DFT results

Compound & Space group & System & Theory & Remark & Result & experiment \\
\hline
sulphotsumoite (Bi3Te2S) & - & T = 300 K & r2SCAN+rVV10 & - & median phonon MFP for thermal transport 11 nm; median group velocity v_g of the heat carriers 1.1 km/s; τ_median of heat-conducting phonons 11 ps & - \\
amorphous Ga19Si11Te51Se19 & - & - & r2SCAN+rVV10 & a learned potential made the glass; this method failed its lab check; its conductivities tend to be low & κ at 300 K in the Allen-Feldman model 0.120 W/mK; heat diffusivity at 300 K 0.102 mm²/s & - \\
Bi1 K4 Rb2 Sb1 & P-6m2 & strontium on the rubidium site (Sr_Rb) (next to 3 Bi and 6 K), 25% Sr-doped & DFT (PBEsol) & doubtful & net spin magnetic moment per cell 0.440 μB; maximum atom-resolved spin moment 0.034 μB & - \\
hexagonal La2O3 & P-3m1 & complex formed by hafnium on the lanthanum site and nitrogen on the oxygen site (Hf_La–N_O) & HSE06 hybrid DFT & - & (3+/0) charge transition level above the VBM 2.11 eV; (3+/0) charge transition level below the CBM 3.20 eV & - \\
Na2PdAuIn4 intermetallic & Amm2 & - & r2SCAN meta-GGA & - & real permittivity ε′ at 633 nm -10; imaginary part of the dielectric function at 633 nm 19 & - \\
Bi2 I1 O4 Sm1 & P4/mmm & T = 600 K & r2SCAN meta-GGA & - & median group velocity of heat-carrying phonons along the direction of lowest thermal conductivity 1.5 km/s; median relaxation time of heat-carrying phonons along the lowest-κ direction 15 ps & - \\
Cd1 H2 I1 N1 & Pmma & - & r2SCAN+rVV10 & - & n(I 5p) per atom summed over filled states 5.7; mean energy of the filled iodine 5p states measured from the valence band edge -1.39 eV & - \\
Y3Pd2Sn4 intermetallic & C2/m & - & r2SCAN meta-GGA & - & V_zz(Pd) 2.49 ×10²¹ V/m²; EFG asymmetry parameter η at the Pd site 0.95; magnitude of C_Q(Pd) 39.8 MHz; maximum palladium nuclear quadrupole resonance (NQR) frequency 10.6 MHz & - \\
LiSrBi intermetallic & Pnma & - & r2SCAN and r2SCAN+rVV10 & - & high-frequency dielectric constant 9.93; ionic dielectric constant 7.72; real part of the refractive index 3.15; linear birefringence 0.065; reflectivity below the band gap 0.269; α_e 15.3 Å³ per formula unit & - \\
rubidium lithium chromium oxide (RbLiCrO4) & P31c & - & r2SCAN meta-GGA & - & specific heat at constant volume at 298 K 0.621 J/g·K & - \\
Cu2Te2S & C2/m & -1.5% biaxial strain in the (001) plane & SOGGA & - & average volume per atom 21 Å³/atom & - \\
Fe1 H4 Mo2 N1 O8 & Pnma & - & r2SCAN+U shifted to the HSE06 gap & - & static index of refraction (electronic only) 2.00; high-frequency dielectric constant 4.00; refractive index at 589 nm 2.06; optical anisotropy Δn in the long-wavelength limit 0.027; optical anisotropy Δn (589 nm) 0.026; ν_d 21 & - \\
Sr3Zn9Al2 & Immm & - & r2SCAN meta-GGA & - & G-modulus 18.0 GPa; Young's modulus E 47.2 GPa; Poisson ratio 0.31; theoretical density 5.33 g/cc; bulk modulus B 28.3 GPa; universal elastic anisotropy index 21 & - \\
As3 K1 Mg3 O12 Pd1 & C2/c & - & r2SCAN meta-GGA & - & m*_DOS (electrons) 13 m_0; effective density of states at the conduction band edge at 300 K 1.2e+21 per cm³; energy difference between the first and second conduction bands 0.00 eV; m_h* 1.8 m_0; m*_DOS,h 5.2 m_0; 300 K effective density of valence-band states N_V 3e+20 per cm³ & - \\
spinel Y2MgTe4 & - & - & r2SCAN+rVV10 & - & average volume per atom 35 Å³/atom & - \\
Ra2TcF8 & C2/m & - & r2SCAN meta-GGA & - & 300 K effective density of valence-band states N_V 2.2e+21 per cm³; spacing between the uppermost valence band and the next one of like spin 0.01 eV; energy offset to the valence-band maximum of the other spin channel 1.50 eV & - \\
F-43m SiC(110) grown on Fm-3m NaBr(100) & - & - & r2SCAN+rVV10 with HSE06 band edges & - & valence band discontinuity ΔE_v (positive if higher in the film) 1.41 eV; conduction band discontinuity ΔE_c (positive if higher in the film) -1.70 eV & - \\
potassium manganese tungsten oxide (KMnW2O8) & P-1 & - & r2SCAN meta-GGA & - & bulk elastic modulus 78 GPa & - \\
magnesium indium selenide (MgIn2Se4) & P-42m & - & HSE06+D3 & - & average volume per atom 28 Å³/atom & - \\
MgGa12Al7 intermetallic & R-3 & - & r2SCAN meta-GGA & - & V_zz(Mg) -0.53 ×10²¹ V/m²; EFG asymmetry parameter η at the Mg site 0.00; magnitude of C_Q(Mg) 2.57 MHz; maximum magnesium nuclear quadrupole resonance (NQR) frequency 0.771 MHz & - \\
As1 Se3 Y3 & Pm-3m & - & HSE06 hybrid DFT & - & calculated minimum direct energy gap 0.85 eV; calculated SOC-corrected band gap 0.71 eV & - \\
sodium tantalum niobium nitride (NaTaNb2N4) & Pmma & (201) surface plane & r2SCAN meta-GGA & - & surface energy γ 1.8 J m-2 & - \\
orthorhombic FeS2 & - & - & r2SCAN meta-GGA & - & V_zz(Fe) -2.54 ×10²¹ V/m²; EFG asymmetry parameter η at the Fe site 0.81; V_zz(S) 16.1 ×10²¹ V/m²; EFG asymmetry parameter η at the S site 0.21; magnitude of C_Q(S) 27.0 MHz; maximum sulfur nuclear quadrupole resonance (NQR) frequency 13.6 MHz & - \\
CdSiP2 & I-42d & - & BLYP & - & elastic stiffness coefficient c33 91.2 GPa; elastic stiffness coefficient c44 51.9 GPa; elastic stiffness coefficient c66 47.8 GPa & - \\
LaTiAsO2 & Cmcm & holes & HSE06 + SOC & - & peak τ-scaled power factor σS²/τ at 300 K under the constraint abs(S) ≥ 100 μV K⁻¹ 6.8 ×10¹⁰ W/(m K² s) & - \\
yttrium copper antimonide (Y2CuSb) & Amm2 & - & r2SCAN meta-GGA & - & ρλ along the worst axis 87.3 ×10⁻¹⁶ Ω m² & - \\
molybdenum oxide (MoO3) & Pna21 & chlorine on the oxygen site (Cl_O), Wyckoff position 4a at (0.25, 0.27, 0.04), chemical potentials most favourable to the defect & r2SCAN with HSE06 band edges & further charges may be stable & energy of defect formation with the Fermi level at the gap centre 0.52 eV & - \\
Ca1 Cl1 O6 Tl1 & P312 & - & MACE-MPA-0 (machine-learned potential) & - & average volume per atom 13 Å³/atom & - \\
CaIn6Te10 & C2 & - & r2SCAN+rVV10 shifted to the HSE06 gap & - & static index of refraction (electronic only) 2.83; high-frequency dielectric constant 8.03; refractive index at 589 nm 3.33; optical anisotropy Δn in the long-wavelength limit 0.055; optical anisotropy Δn (589 nm) 0.160; lowest photon energy with direct absorption coefficient α_dir ≥ 1 μm⁻¹ 1.90 eV & - \\
rhombohedral Bi & - & - & PBE0 & - & isotropic modulus of rigidity 16.3 GPa; E_iso 41.5 GPa; isotropic Poisson's ratio 0.276; elastic stiffness coefficient c11 76.3 GPa; elastic stiffness coefficient c12 25.5 GPa; elastic stiffness coefficient c13 21.0 GPa & shear modulus = 12 GPa, Young's modulus = 31.7 GPa (in tension), Poisson's ratio = 0.33 (293 K, isotropic solid), C11 = 63.7 GPa (single crystal, 295 K), C12 = 24.7 GPa (301 K), C13 = 24.7 GPa (trigonal, single crystal, 298 K, adiabatic) \\
C10H7Br3N2O & P-1 & - & r2SCAN+rVV10 shifted to the HSE06 gap & - & principal refractive index at 589 nm (42° from b) 1.75; refractive index at 589 nm in a direction 26° from the a axis 2.13; refractive index n for 589 nm light polarised at 27° to the c axis 2.34 & - \\
beta-KrF2 & - & - & r2SCAN+rVV10 & - & formation energy from the elements -0.1 eV per atom & KrF2 (solid): formation enthalpy = 20 kJ/mol (298 K) \\